Calculated properties

When Eu2NpO6Sr (C2/m) is calculated with r²SCAN+U, the electronic DOS at the Fermi energy is 1.03 per eV per atom. We ran DD-RSH-CAM with spin-orbit coupling on tetrarooseveltite (AsBiO4) and found that its computed difference between the lowest direct and fundamental band gaps (E_dir − E_g) in DD-RSH-CAM is 0.16 eV. When As4La5Se (Immm) is calculated with r²SCAN+rVV10, the single-crystal elastic constant C44 is 30.4 GPa, the single-crystal elastic constant C55 is 73.5 GPa and the single-crystal elastic constant C66 is 30.8 GPa. When O6PdSe2(011) (P21/c) (O-terminated, with Se and O beneath) is calculated with r2SCAN meta-GGA, the outward displacement of the outermost O atoms relative to the slab centre is -0.04 angstrom. We ran r2SCAN meta-GGA on AgRhSn4 (I4/mcm) and found that its ρ × λ (worst axis) is 34.5 ×10⁻¹⁶ Ω m². When a random alloy of Lu2Ru1.75Sn0.25O7 (Fd-3m) is calculated with r2SCAN meta-GGA, the alloy mixing energy E_mix is 3.8 meV/atom, the regular solution parameter Ω is 0.192 eV per shared site, the net spin magnetization is 0.00 μ_B/atom, the density is 8.66 g/cm3 and the departure of the cell volume from Vegard's law (positive if larger) is 0.0 %. When Al8Ni4Y (I4/mmm) is calculated with r2SCAN meta-GGA, the absorptive part ε_2 of the interband dielectric function averaged from 800 to 2500 nm is 37. We ran DFT-LDA on stannite Ag2GeS4Zn and found that its hole effective mass (harmonic mean over directions) is 0.225 mₑ. When Cr4GaSe8 (F-43m) is calculated with DFT-LDA, the reflectivity at 58.4 nm (TDDFT) is 7.7 %, the reflectivity at 30.4 nm (TDDFT) is 0.13 %, the inverse absorption coefficient α⁻¹ at 58.4 nm from time-dependent density functional theory is 17.5 nm and the inverse absorption coefficient α⁻¹ at 30.4 nm from time-dependent density functional theory is 128.9 nm. We ran r2SCAN meta-GGA on Hf2NSc (Immm) and found that its ΔH_f is -1.0 eV/atom. We ran HSE06 with spin–orbit coupling on p-type carriers in As2F12Pd (P-1) (remark: The holes are so heavy that they may hop rather than move in bands, which the calculation assumes) and found that its Seebeck coefficient at 300 K and a carrier concentration of 1e+18 cm⁻³ is 796 μV K⁻¹, its Seebeck coefficient at 300 K and a carrier concentration of 1e+19 cm⁻³ is 597 μV K⁻¹, its Seebeck coefficient at 300 K and a carrier concentration of 1e+20 cm⁻³ is 398 μV K⁻¹ and its Seebeck coefficient at 300 K and a carrier concentration of 1e+21 cm⁻³ is 194 μV K⁻¹. We ran r2SCAN meta-GGA on Fe2O7Sr3 (I4/mmm) (remark: the magnetic order is undecided) and found that its net spin moment is 0.0 μ_B/atom. When ClGdI2 (C2/m) is calculated with r²SCAN+rVV10, the V_zz(Gd) is -3.79 ×10²¹ V/m², the asymmetry parameter of the electric field gradient at Gd is 0.67, the Gd NQCC (absolute value) is 116 MHz, the highest pure quadrupole resonance frequency of gadolinium is 62.4 MHz, the V_zz(I) is -14.3 ×10²¹ V/m² and the asymmetry parameter of the electric field gradient at I is 0.09. We ran r²SCAN+U on AgCoF5 (C2/m) (remark: has imaginary modes; without LO-TO splitting) and found that its highest Γ-point phonon frequency is 553 cm-1. When Ba2NSbSr (P4/mmm) is calculated with r²SCAN+rVV10, the V_zz(N) is 1.57 ×10²¹ V/m², the asymmetry parameter of the electric field gradient at N is 0.00, the N NQCC (absolute value) is 0.774 MHz and the highest pure quadrupole resonance frequency of nitrogen is 0.581 MHz. We ran r²SCAN+U on Al2O5Ti (Cmc21) and found that its shear modulus is 103 GPa and its tensile modulus is 265 GPa. Measurements on Al2O5Ti (Cmcm) find a Young's modulus of 18 GPa (300 to 1260 K, mean over range, likely microcracked ceramic). When a Se antisite on the As site in AlAsCdSe (R3m) is calculated with r²SCAN+rVV10 with HSE06 band edges, the (+/0) donor level above the valence band is 1.99 eV and the (+/0) donor level below the conduction band is 0.02 eV. We ran r²SCAN+rVV10 shifted to the HSE06 gap on La2Li3NpSe6 (C2/m) and found that its refractive index n for 589 nm light polarised normal to (001) is 2.55. We ran r²SCAN+rVV10 on amorphous Si84Ba16 oxide (remark: a learned potential made the glass; this method failed its lab check; its conductivities tend to be low) and found that its diffuson thermal conductivity (Allen-Feldman) at 300 K is 0.732 W/(m K) and its thermal diffusivity coefficient at 300 K is 0.430 mm²/s. When Zr4CuC2S (P-6m2) is calculated with r2SCAN meta-GGA, the density is 6.36 g/cm3. We ran PBEsol with spin–orbit coupling on CaSn (Cmcm) and found that its energy below which phonons contribute half of the electrical resistivity at 77 K is 9.3 meV. We ran r2SCAN meta-GGA on Al2AsIn4P5 (P3m1) (+0.8% (0001) biaxial strain) and found that its hole effective mass (harmonic mean over directions) is 0.263 mₑ, its strain energy is 1.466 meV/atom and its average in-plane stress (σ_xx + σ_yy)/2 (tensile > 0) is 1.212 GPa. We ran PBE0 on Tl4CdI6 (P4/mnc) and found that its ΔH_f is -0.7 eV/atom. When YAcBi2O6 (R3) is calculated with r²SCAN shifted to the HSE06 gap with spin–orbit coupling, the E_onset (direct absorption, α = 1/μm) is 3.77 eV, the computed E_onset − E_g is 0.07 eV, the E_onset (direct absorption, α = 10/μm) is 3.88 eV, the optical absorption coefficient for vertical transitions at a wavelength of 589 nm is 0.00 per μm and the ideal solar cell efficiency for a 0.5 μm thick absorber with direct absorption only is 0.3 %.